Simulation summary

r²SCAN with HSE06 band edges predicts that the Au/GaSb(100) metal-semiconductor junction (remark: this method failed a lab check: a barrier's change between two contacts on one III–V crystal; this method failed a lab check: a barrier's change between two nitrides or other such compounds on Si or Ge) has an n-type Schottky barrier height of 0.437 eV and a p-type Schottky barrier height of 0.100 eV. In experiments on Au on GaSb, the Schottky barrier for electrons is 0.61 eV (300 K, n-type, highest reported value) and the Schottky barrier for holes is 0.07 eV (interface Fermi level relative to valence band maximum).

r2SCAN predicts that the Mg-Ag compound Mg₂Ag₇ in Cmcm has an average Bader volume of Mg of 6.3 Å³ and an average Bader volume of Ag of 20.7 Å³.

r²SCAN with HSE06 band edges gives P on Si's site in orthorhombic MgSiN2 in Pna21 (in the growth that favours it most) a ΔH_f (E_F = E_VBM + E_g/2) of 0.14 eV.

r2SCAN predicts that BaAg2Al3 in P6/mmm has a cell volume per atom of 21.5 Å^3/atom.

r2SCAN gives the magnesium palladium silicide Mg₄Pd₄Si₃ in C2/c a number of electrons in occupied 4d states per Pd atom of 9.4, a band center ε_4d − E_F of occupied Pd states of -4.20 eV, a number of electrons in occupied 3p states per Si atom of 3.5 and a band center ε_3p − E_F of occupied Si states of -3.68 eV.

r²SCAN with HSE06 band edges predicts that the point defect N_Si in Ho₂Si₄CN₆ in P2₁/c (Wyck. 4e, frac. coords 0.5 0.52 0.25, defect's lowest-energy growth limit) (remark: further charges may be stable) has a charge-state +1 formation energy (E_F at the VB maximum) of 6.32 eV, a charge-state 0 formation energy (E_F at the VB maximum) of 8.57 eV and a charge-state -1 formation energy (E_F at the VB maximum) of 11.04 eV.

HSE06 gives Al on Si's site next to B on Si's site in 3C-SiC in F-43m (remark: shallow levels aren't counted) an upper limit of the stable charge-state range of 0 e and a lowest stable charge state q_min of -2 e.

r2SCAN gives Au4Al in I4/m an elastic tensor component C16 of 17.1 GPa.

LDA predicts that Au5Sn in R32 (+3% shear strain between [0001] and [1-100]) has a mean density of states in a window of roughly ±0.2 eV centred on E_F of 0.286 states/eV per atom.

r²SCAN+rVV10 gives CrMoS4 in P-6m2 (at 300 K) a median free path ℓ of the phonons that carry heat of 130 nm, a median phonon group velocity (heat-carrying modes) of 3.8 km/s and a median phonon lifetime (heat-carrying modes) of 25 ps.

r2SCAN predicts that the La-Mg-Pd compound La₂MgPd₅ in I4mm has a Mg–Pd nearest-neighbor distance of 2.62 angstrom and a La–Pd nearest-neighbor distance of 2.97 angstrom.

r2SCAN predicts that ordered Hf₀.₅Zr₀.₅W₂ in F4̄3m has an average Bader volume of Hf of 14.5 Å³, an average Bader volume of Zr of 14.1 Å³ and an average Bader volume of W of 20.4 Å³.